{"compound": "Mg2GaSbO6", "space_group": "R3", "method": "DFT (r2SCAN)", "rigidity modulus [GPa]": 96.8, "Young's modulus [GPa]": 247, "transverse contraction ratio": 0.28, "ρ [g/cm3]": 5.38, "bulk modulus −V(∂P/∂V) [GPa]": 184, "universal elastic anisotropy index": 0.19}
{"compound": "SrCuPF", "space_group": "P4/nmm", "method": "r2SCAN+rVV10", "rigidity modulus [GPa]": 42, "Young's modulus [GPa]": 108}
{"compound": "Ir3Ge7", "space_group": "Im-3m", "method": "DFT (r2SCAN)", "rigidity modulus [GPa]": 100, "Young's modulus [GPa]": 249}
{"compound": "half-Heusler LiCdAs", "method": "DFT (r2SCAN)", "rigidity modulus [GPa]": 33.8, "Young's modulus [GPa]": 83.6, "transverse contraction ratio": 0.23, "ρ [g/cm3]": 5.21, "bulk modulus −V(∂P/∂V) [GPa]": 52.5, "universal elastic anisotropy index": 0.07}
{"compound": "Bi2NiPtO6", "space_group": "R3", "method": "r2SCAN+U", "rigidity modulus [GPa]": 50.3, "Young's modulus [GPa]": 133, "transverse contraction ratio": 0.32, "ρ [g/cm3]": 10.2, "bulk modulus −V(∂P/∂V) [GPa]": 118, "universal elastic anisotropy index": 0.52}
{"compound": "NH4PO2N2H4", "space_group": "P2_1/c", "method": "r2SCAN+rVV10", "rigidity modulus [GPa]": 8.8, "Young's modulus [GPa]": 23.7, "transverse contraction ratio": 0.35, "ρ [g/cm3]": 1.60, "bulk modulus −V(∂P/∂V) [GPa]": 23.6, "universal elastic anisotropy index": 1.5}
{"compound": "Na2UO4", "space_group": "Pbam", "method": "DFT (r2SCAN)", "rigidity modulus [GPa]": 37, "Young's modulus [GPa]": 93}
{"compound": "TaV3Ga2C2", "space_group": "P3m1", "method": "DFT (r2SCAN)", "rigidity modulus [GPa]": 126, "Young's modulus [GPa]": 309}
{"compound": "Sc3PbC", "space_group": "Pm-3m", "method": "DFT (r2SCAN)", "rigidity modulus [GPa]": 83.6, "Young's modulus [GPa]": 198, "transverse contraction ratio": 0.18, "ρ [g/cm3]": 6.26, "bulk modulus −V(∂P/∂V) [GPa]": 104, "universal elastic anisotropy index": 0.02}
{"compound": "ScNbO4", "space_group": "Pnc2", "method": "DFT (r2SCAN)", "rigidity modulus [GPa]": 70.0, "Young's modulus [GPa]": 184, "transverse contraction ratio": 0.32, "ρ [g/cm3]": 4.78, "bulk modulus −V(∂P/∂V) [GPa]": 164, "universal elastic anisotropy index": 0.44}
{"compound": "CoCrO4", "space_group": "Cmcm", "method": "r2SCAN+U", "rigidity modulus [GPa]": 47, "Young's modulus [GPa]": 117}
{"compound": "La2TaIr3", "space_group": "R-3m", "method": "DFT (r2SCAN)", "rigidity modulus [GPa]": 59.9, "Young's modulus [GPa]": 160, "transverse contraction ratio": 0.33, "ρ [g/cm3]": 14.2, "bulk modulus −V(∂P/∂V) [GPa]": 157, "universal elastic anisotropy index": 0.60}